With DFT (r2SCAN), we obtain for Cs6Bi4O9 [P-1] a bulk over shear modulus of 2.53, a longitudinal sound speed of 2.31 km/s, a transverse sound speed of 1.18 km/s, a mean sound speed of 1.32 km/s, a Debye temperature of 133 K and a minimum lattice thermal conductivity of 0.30 W/(m K). Calculations on vacancy-ordered double perovskite rubidium hexaiodoplatinate with r²SCAN+rVV10 yield a bulk over shear modulus of 2.11, a longitudinal sound speed of 2.22 km/s, a transverse sound speed of 1.19 km/s, a mean sound speed of 1.33 km/s, a Debye temperature of 117 K and a minimum lattice thermal conductivity of 0.22 W/(m K). With r²SCAN+rVV10, we obtain for monoclinic C6H4CaN2O5 [#14] a bulk over shear modulus of 2.46, a longitudinal sound speed of 4.90 km/s, a transverse sound speed of 2.51 km/s, a mean sound speed of 2.82 km/s, a Debye temperature of 381 K and a minimum lattice thermal conductivity of 1.1 W/(m K). Calculations on monoclinic intermetallic Li9Al4 [#12] with DFT (r2SCAN) (remark: metallic, and in good metals electrons carry most of the heat) yield a bulk over shear modulus of 1.11, a longitudinal sound speed of 7.26 km/s, a transverse sound speed of 4.64 km/s, a mean sound speed of 5.10 km/s, a Debye temperature of 593 K and a minimum lattice thermal conductivity of 1.4 W/(m K). Calculations on ferroelectric cesium dihydrogen phosphate with DFT (r2SCAN) yield a bulk over shear modulus of 2.20, a longitudinal sound speed of 3.36 km/s, a transverse sound speed of 1.79 km/s, a mean sound speed of 2.00 km/s, a Debye temperature of 243 K and a minimum lattice thermal conductivity of 0.64 W/(m K). Calculations on tetragonal Cu2MgSiTe4 [#121] with r²SCAN+rVV10 yield a bulk over shear modulus of 2.45, a longitudinal sound speed of 4.03 km/s, a transverse sound speed of 2.07 km/s, a mean sound speed of 2.32 km/s, a Debye temperature of 229 K and a minimum lattice thermal conductivity of 0.50 W/(m K). Calculations on hexagonal scandium niobium aluminum boride (Sc2NbAlB8) [#191] with DFT (r2SCAN) (remark: metallic, and in good metals electrons carry most of the heat) yield a bulk over shear modulus of 1.36, a longitudinal sound speed of 9.94 km/s, a transverse sound speed of 6.06 km/s, a mean sound speed of 6.69 km/s, a Debye temperature of 946 K and a minimum lattice thermal conductivity of 2.8 W/(m K). With r²SCAN+U, we obtain for orthorhombic lanthanum ferrite [#74] a bulk over shear modulus of 2.32, a longitudinal sound speed of 6.52 km/s, a transverse sound speed of 3.41 km/s, a mean sound speed of 3.82 km/s, a Debye temperature of 494 K and a minimum lattice thermal conductivity of 1.4 W/(m K).